First-principles data

W7Al [Im-3m, #229] was studied in DFT (r2SCAN), where its density equals 17.36 g/cm³, its cohesive energy equals 7.33 eV/atom and its states at Fermi level equals 0.847 per eV per atom.

CsAlI4 [I-42m, #121] was studied in r2SCAN+rVV10, where its density equals 3.70 g/cm³ and its cohesive energy equals 2.87 eV/atom.

Within r2SCAN+U, K2MgGeO4 [I-4, #82] is found to have a density of 3.22 g/cm³.

Within DFT (r2SCAN), LaGe5 [Immm] is found to have a density of 6.56 g/cm³, an energy above competing phases of 117 meV/atom, a cohesive energy of 4.15 eV/atom and a states at Fermi level of 0.43 per eV per atom.

CaLaBe2Si2 [P-3m1, #164] was studied in DFT (r2SCAN), where its density equals 3.54 g/cm³, its energy above competing phases equals 35 meV/atom, its cohesive energy equals 4.33 eV/atom and its states at Fermi level equals 0.28 per eV per atom.

Within r2SCAN+U, CoVO4 [Imma] is found to have a density of 5.14 g/cm³ and an energy above competing phases of 80 meV/atom.

Within r2SCAN+U, CoTa2O6 [P42/mnm] is found to have a density of 8.31 g/cm³ and an energy above competing phases of -42 meV/atom.

TlSbF8 [Cmmm, #65] was studied in optB86b-vdW, where its density equals 5.37 g/cm³ and its energy above competing phases equals 7 meV/atom.

Within DFT (r2SCAN), NaSr2Ni3 [P63/mmc] is found to have a density of 3.69 g/cm³, a cohesive energy of 3.13 eV/atom and a states at Fermi level of 0.70 per eV per atom.

La3OsIr2Ga3 [P-62m] was studied in DFT (r2SCAN), where its density equals 10.55 g/cm³, its cohesive energy equals 5.40 eV/atom and its states at Fermi level equals 0.75 per eV per atom.

Within r2SCAN+rVV10, Li2BaSn [Pmmn, #59] is found to have a density of 4.00 g/cm³, a cohesive energy of 2.80 eV/atom and a states at Fermi level of 0.067 per eV per atom.

Within DFT (r2SCAN), K2NiF6 [Fm-3m, #225] is found to have a density of 3.233 g/cm³, a mean distance to the nearest neighbour of 2.020 Å, a lattice constant a of 8.018 Å and a mean distance from the Ni site to its 6 nearest neighbours of 1.784 Å. In experiments on it, a = 8.124 Å (K2PtCl6 type).

RuBe2 [P6_3/mmc, #194] was studied in DFT (r2SCAN), where its density equals 6.97 g/cm³, its cohesive energy equals 4.97 eV/atom and its states at Fermi level equals 0.61 per eV per atom.

Within DFT-PBE, HgSO4 [Pmn2_1, #31] is found to have a density of 5.87 g/cm³, an energy above competing phases of -30 meV/atom and a cohesive energy of 3.61 eV/atom. In the lab, it shows a density of 6.47 g/cm³ (orthorhombic, 298 K).

Within r2SCAN+U, BeMnF4 [Cmcm, #63] is found to have a density of 3.26 g/cm³ and an energy above competing phases of 22 meV/atom.

orthorhombic LaTaO4 was studied in DFT (r2SCAN), where its density equals 7.76 g/cm³, its energy above competing phases equals -49 meV/atom and its cohesive energy equals 7.39 eV/atom.

La3GdO4Cl4 [Pmm2, #25] was studied in DFT (r2SCAN), where its density equals 5.65 g/cm³, its energy above competing phases equals 7 meV/atom and its cohesive energy equals 6.17 eV/atom.

Within DFT (r2SCAN), MgNi3Be2 [P6/mmm, #191] is found to have a density of 5.38 g/cm³, an energy above competing phases of 152 meV/atom, a cohesive energy of 4.08 eV/atom and a states at Fermi level of 0.39 per eV per atom.

Within DFT (r2SCAN), ScAuAl [P-62c, #190] is found to have a density of 8.09 g/cm³, a cohesive energy of 4.51 eV/atom and a states at Fermi level of 0.40 per eV per atom.

Within r2SCAN+rVV10, Cu2MoSe4 [I-42m, #121] is found to have a density of 5.51 g/cm³ and a cohesive energy of 3.98 eV/atom.

Within DFT (r2SCAN), ScRhSb [Pnma, #62] is found to have a density of 7.77 g/cm³, a cohesive energy of 4.99 eV/atom and a states at Fermi level of 0.43 per eV per atom.

TiIrH [P4/mmm] was studied in DFT (r2SCAN), where its density equals 12.61 g/cm³, its energy above competing phases equals 77 meV/atom, its cohesive energy equals 5.34 eV/atom and its states at Fermi level equals 0.36 per eV per atom.

Within DFT (r2SCAN), LiMgCuBe3 [R3m, #160] is found to have a density of 2.93 g/cm³, an energy above competing phases of 82 meV/atom, a cohesive energy of 3.11 eV/atom and a states at Fermi level of 0.26 per eV per atom.

Na2PtAg3 [R-3m, #166] was studied in DFT (r2SCAN), where its density equals 7.88 g/cm³, its energy above competing phases equals 5 meV/atom and its states at Fermi level equals 0.25 per eV per atom.

Within r2SCAN+rVV10, PbHg2Br3Cl3 [R3, #146] is found to have a density of 6.01 g/cm³, an energy above competing phases of 92 meV/atom and a cohesive energy of 2.25 eV/atom.

Within r2SCAN+rVV10, MgIn2Se4 [C2/m] is found to have a density of 4.94 g/cm³, an energy above competing phases of -12 meV/atom and a cohesive energy of 3.47 eV/atom.

Y4In2O [I4/mmm, #139] was studied in DFT (r2SCAN), where its density equals 5.66 g/cm³, its energy above competing phases equals 49 meV/atom, its cohesive energy equals 4.74 eV/atom and its states at Fermi level equals 0.17 per eV per atom.

Within DFT (r2SCAN), matlockite-type BaBrF is found to have a density of 5.13 g/cm³, an energy above competing phases of -66 meV/atom and a cohesive energy of 4.86 eV/atom. In the lab, it shows a density of 4.96 g/cm³ (tetragonal).

Li3Si2 [R-3m, #166] was studied in r2SCAN+rVV10, where its density equals 1.77 g/cm³, its cohesive energy equals 2.97 eV/atom and its states at Fermi level equals 0.293 per eV per atom.

Sr2Pd2Sn [Fdd2, #43] was studied in DFT (r2SCAN), where its density equals 6.49 g/cm³, its cohesive energy equals 3.80 eV/atom and its states at Fermi level equals 0.09 per eV per atom.

RbK4I4Br [I4/m] was studied in r2SCAN+rVV10, where its density equals 3.24 g/cm³, its energy above competing phases equals 8 meV/atom and its cohesive energy equals 2.93 eV/atom.

TiCo2Be [Fm-3m, #225] was studied in DFT-PBEsol, where its density equals 6.90 g/cm³ and its states at Fermi level equals 0.13 per eV per atom.